Calculated properties

With PBEsol, we obtain for tetragonal vanadium diselenide (P4_2/mnm) a volume of the conventional unit cell of 117.2 Å³ and a number of formula units Z of 2.

Calculations on Re4Mn9Co (P63/mmc) with PBE yield a conventional cell volume (Z = 2) of 402.9 Å³.

With r2SCAN, we obtain for rhombohedral nickel carbonate (R-3c) (remark: not the ground state) a unit cell volume (hexagonal axes, 30 atoms) of 267.5 Å³.

Calculations on orthorhombic KLaSn2O6 (Amm2) with SevenNet-l3i5 (machine-learned potential) yield a cell volume V (Z = 2) of 276.8 Å³.

Calculations on orthorhombic Rh3Pb (Fmmm) with PBEsol (remark: doubtful: it relaxed to a cell whose proportions differ from the given one's by over 8%) yield a volume of the conventional unit cell of 248.1 Å³ and a number of atoms in the cell of 16.

With r2SCAN, we obtain for triclinic CsRbLi2GeO4 (P-1) a unit cell volume of 282.1 Å³, a number of atoms in the cell of 18 and a volume per atom of 15.67 Å³.

Calculations on hexagonal ScNbSe4 (P-6m2) with LDA yield a unit-cell volume of 129.0 Å³ and a number of atoms in the cell of 6.

Calculations on LiCa7Te8F48 (I4mm) with r2SCAN yield a cell volume V of 2541 Å³ and a number of atoms in the cell of 128.

Calculations on hexagonal Sc2Si (P6_3/mmc) with r2SCAN-L yield a cell volume V (Z = 2) of 113.2 Å³ and a volume per atom of 18.86 Å³.

Calculations on orthorhombic CH4O2N2 (P2_12_12_1) with r2SCAN+D4 yield a unit-cell volume of 288.7 Å³, a number of formula units Z of 4 and a volume per atom of 8.020 Å³.

With PBE0, we obtain for orthorhombic Ba2Mg2SiGe (Pmc2_1) a volume of the unit cell of 336.2 Å³ and a number of formula units Z of 2.

Calculations on rhombohedral Ra2PBr (R-3m) with r2SCAN+rVV10 yield a volume of the unit cell (hexagonal axes) of 483.6 Å³ and a number of atoms in the cell of 12.